Within DFT (PBEsol), Zr2SiGeO8 in Imm2, #44 is found to have a conventional cell volume of 256.7 Å³, a number of formula units Z of 2 and a volume per atom of 10.70 Å³.
Within r2SCAN meta-GGA, NbPt in Pmma, #51 is found to have a conventional cell volume of 64.86 Å³ and a number of formula units Z of 2.